Ir$_{3}$Ru (#44) by GGA-PBEsol => unit cell volume 111.4 Å³, number of formula units Z 2
K$_{2}$Cu$_{2}$IrO$_{6}$ (#166) by r²SCAN => unit cell volume (hexagonal axes) 468.6 Å³, number of formula units Z 3